| Crystal | Space group | Method | Remark | Average volume per atom [A^3/atom] |
|---|---|---|---|---|
| EuPd2Sn2 | #129 | r2SCAN | - | 23 |
| MnRuZn4 | #123 | r2SCAN | doubtful: it relaxed to a cell whose proportions differ from the given one's by over 8% | 14 |